At the r2SCAN level, the barium cobalt phosphide BaCo8P4 [I4/m] shows an elastic constant (C16) of 25.4 GPa.